First-principles data

When the P 2p3/2 XPS peak of AlGa3P4 in I-42m is calculated with HSE06, the core-level-to-VBM binding energy difference is 127.80 eV.

We ran r2SCAN on CrGaO6Pt in P42nm (calculated at 300 K) and found that its ω at 50% κph accumulation is 81 cm-1 and its ω at 90% κph accumulation is 155 cm-1.

When CsCuSbSe3 in P21/m is calculated with r²SCAN+rVV10, the plasma frequency is 1.55 eV, the rms Fermi velocity ⟨v_F²⟩^(1/2) is 2.18 ×10⁵ m/s, the ρ·λ is 49.5 ×10⁻¹⁶ Ω m², the minimum plasma frequency is 0.47 eV, the maximum plasma energy ħω_p is 1.88 eV and the figure of merit ρλ along the optimal transport axis is 30.3 ×10⁻¹⁶ Ω m².

We ran LDA on Ge2Ni3Pd in P4mm and found that its ΔHf is -0.4 eV per atom.

When GaHfZn in P63/mmc is calculated with r2SCAN, the average Bader charge of Hf is 1.31 e, the average Bader charge of Zn is -0.51 e and the average Bader charge of Ga is -0.80 e.

We ran r2SCAN on Hf2N6TiZr3 in C2/m and found that its DOS at the Fermi level is 0.34 per eV per atom.

We ran HSE06 on B incorporated on the Ge sublattice complexed with the Si vacancy in zincblende GeSi (ordered alloy phase) and found that its total magnetic moment in charge state +1 is 0 μB, its total magnetic moment in charge state 0 is 1 μB and its total magnetic moment in charge state -2 is 1 μB.

We ran HSE06 on MnGe2I6 in P-31m and found that its computed smallest direct gap is 3.04 eV and its computed electronic band gap Eg with SOC included is 2.93 eV.